{"compound": "β-GaO(OH)", "space_group": "Pmn2_1", "system": "wavelength: 532", "method": "crystal optics for second-harmonic generation (r2SCAN+rVV10's bands, shifted to HSE06's gap)", "532 nm birefringence": 0.014}